formula, space group, theory, magnetic moment [μB per formula unit]
CsY3Hf2O9, R-3m, r²SCAN+rVV10, 0.00